First-principles data

When intermetallic HfZr2Zn2 (#127) is calculated with r2SCAN, the elastic constant (C11) is 171 GPa, the elastic constant (C12) is 88.3 GPa, the elastic constant (C13) is 86.9 GPa, the elastic constant (C33) is 141 GPa, the elastic constant (C44) is 55.0 GPa and the elastic constant (C66) is 58.8 GPa.

When intermetallic V2Pd5Cu (#65) (double counting: fixed, bands: pbesol, kelvin: 600) is calculated with PBEsol+DMFT at 600 K with a fixed double counting, the magnetic ions' share of the states at the poorer edge of the gap by DMFT, taken as 0 if there is no gap or a wide band sets it is 0.00 %.

We ran vdW-DF-cx on Ca2RuPtO6 (C2/m) and found that its volume is 11.3 Å³ per atom.

We ran r2SCAN with HSE06 band edges on chlorine substituting for oxygen (Cl(O)) in lithium tantalum oxide (LiTaO2) (#194) (in the growth that favours it most) and found that its formation energy with Fermi level at valence band top (charge +1) is 2.62 eV and its formation energy with Fermi level at valence band top (charge -1) is 6.70 eV.

When cuprite copper(I) oxide is calculated with r2SCAN, the Frohlich binding (hole) is 11 meV and the Frohlich binding (electron) is 10 meV.

When Y3Pd3Cu2 (Cmcm) is calculated with r2SCAN, the permittivity at 633 nm (ε1) is -4.1 and the permittivity at 633 nm (ε2) is 14.

We ran r2SCAN on barium iridium gallium germanide (BaIr2GaGe) (#107) and found that its mean interband ε2 from 800 to 2500 nm is 13.

When a (30-31)-oriented D019 Ti3Ga surface is calculated with r2SCAN, the surface energy is 2.09 J/m².

We ran r2SCAN+rVV10 on the (011) surface of CsCuS4 (P212121) (ending in Cs over S) and found that its theoretical gap at face is 1.67 eV.

When TaFe2Ni9 (P4/mmm) is calculated with r2SCAN, the sizes of spin moments (with spin-orbit coupling, Fe) is 3.27 μB.

We ran AMSET without the carriers' screening of phonons (r2SCAN's bands fitted to HSE06's, with spin-orbit coupling) on mercury(II) hydroxide fluoride (#19) and found that its share of polar phonons in the pure crystal's scattering of holes at 600 K is 95 %, its ratio of the best axis's peak power factor with holes at 600 K by AMSET to the worst axis's at that doping is 4.2, its peak power factor with holes at 600 K by AMSET along the best axis is 4.0 μW/(cm K²), its conductivity with 10¹⁹ holes per cm³ at 600 K by AMSET is 1 S/cm and its mobility with 10¹⁹ holes per cm³ at 600 K by AMSET is 1 cm²/(V s).

When C7H10O5 (P1) (at 2 GPa) is calculated with HSE06+D3(BJ), the theoretical band gap is 6.48 eV.

We ran r2SCAN+rVV10 on a (101)-oriented S2 Se1 Zr1 surface (#11) (terminated by S over Se) and found that its tensile surface stress averaged over directions is 0.3 N/m.

We ran r2SCAN on Ga1 Ge1 N2 Sc4 (#187) and found that its electrons per atom (filled shells, Sc 3d) is 1.7, its band centre from the Fermi level (filled shells, Sc 3d) is -2.61 eV, its electrons per atom (filled shells, Ga 4s) is 1.3, its band centre from the Fermi level (filled shells, Ga 4s) is -5.64 eV, its electrons per atom (filled shells, Ga 4p) is 2.3 and its band centre from the Fermi level (filled shells, Ga 4p) is -1.87 eV.

When EuY(BO3)2 (R-3) is calculated with r2SCAN, the energy of formation is -3.15 eV per atom.

We ran r2SCAN on barium indium gallium germanide (BaIn2GaGe) (#44) and found that its reflectance (450 nm) is 63 %, its reflectance (550 nm) is 58 %, its reflectance (633 nm) is 60 % and its reflectance (650 nm) is 60 %.

We ran r2SCAN on a (10-16)-oriented intermetallic ScNi2Ga surface (#194) (no spin) and found that its surface energy is 1.69 J/m².

We ran r2SCAN + SOC on ScCoAs (Pnma) and found that its orbital moments (spins along b, Co) is 0.054 μB.

We ran r2SCAN+U on Mo2 Na1 O13 P3 (#2) and found that its net moment is 0.00 μB per atom.

When Ti6GaC3 (P21/m) is calculated with r2SCAN, the elastic constant (C44) is 99.0 GPa, the elastic constant (C55) is 96.2 GPa, the elastic constant (C66) is 66.4 GPa, the elastic constant (C15) is -19.0 GPa, the elastic constant (C25) is 11.6 GPa and the elastic constant (C35) is -22.1 GPa.

We ran r2SCAN on lithium calcium vanadium oxide (LiCaVO4) (#63) (remark: without LO-TO splitting) and found that its top optical phonon is 890 cm⁻¹.

We ran r2SCAN on Na1 Rb2 S3 Sb1 Se1 (#8) and found that its electronic permittivity by r2SCAN is 3.98.

When yttrium oxytelluride (#139) is calculated with r2SCAN, the lowest optical phonon at the zone centre (negative if imaginary) is 66.41 cm⁻¹.

We ran r2SCAN on intermetallic HfTiSn (#194) and found that its colour CIELAB (L*) is 75, its colour CIELAB (a*) is -1, its colour CIELAB (b*) is -1 and its colour CIELAB (C*) is 2.